DFT results

| Crystal | Symmetry | Theory | Remark | Magnetic moment [μB per formula unit] |
|---|---|---|---|---|
| RhCo | Pm-3m | WC | - | 3.18 |
| MnFe₂Ni₃ | P4/mmm, No. 123 | HSE | another spin order may be lower | 13.68 |
| RbCuF₄ | I4/mcm, No. 140 | r²SCAN | - | 0.00 |
| Ca₃SbN | Pm3̄m, No. 221 | r²SCAN | - | 0.00 |